Calculated properties

Crystal	Space group	expt.	Method	Entropy (298.15 K) [J/(mol K)]
Ga₂O₃ (gallium oxide)	R3m	Ga2O3 (β, monoclinic, C2/m): standard entropy = 85 J/(mol K)	PBEsol	91.45